{"formula": "MgZnPt2Sr", "sg": "I-4m2", "xc": "r²SCAN", "unit-cell volume (Z = 2) [Å³]": 204.7}